[DFT-r2SCAN] CaDyReH6 (F-43m): formation energy from the elements = -0.6 eV/atom
[DFT-r2SCAN] SrNiIn3 (I4mm): absorptive part ε2 of the interband dielectric function averaged from 800 to 2500 nm = 29
[DFT-r2SCAN] Ag3AuZn4 (I4/mmm): formation energy from the elements = -0.1 eV/atom
[DFT-r2SCAN] GaAlSb2 (P-4m2), temperature: 300: lattice thermal conductivity κL in the c direction at 300 K from the phonon BTE with the r2SCAN functional = 40.61 W/m-K, increase in κL from natural abundance to isotopically pure at 300 K in r2SCAN = 2.1 %
[r2SCAN+rVV10] C6H22BiCl6N3O (P-1): O-site Vzz = -15.0 ×10²¹ V/m², asymmetry parameter η of the O EFG tensor = 0.75, O quadrupolar coupling constant CQ (absolute value) = 9.26 MHz, highest nuclear quadrupole resonance frequency of oxygen = 2.55 MHz
[DFT-r2SCAN] LaRhS (P-6m2): reflectance (λ = 450 nm) = 40 %, reflectance (λ = 550 nm) = 47 %, reflectance (λ = 633 nm) = 47 %, reflectance (λ = 650 nm) = 48 %
[DFT-r2SCAN] RhPdB (C2/m): ε1 at 633 nm = -6.7, imaginary part of the dielectric constant at a wavelength of 633 nm = 19
[r2SCAN+rVV10] Bi4Te3Se3 (R3m), at a temperature of 300 K: cubic force at classical thermal amplitudes (% of harmonic) = 20, percentage share of four-phonon interactions in the scattering of heat-conducting phonons = 7, 100 × κC/(κP + κC) = 10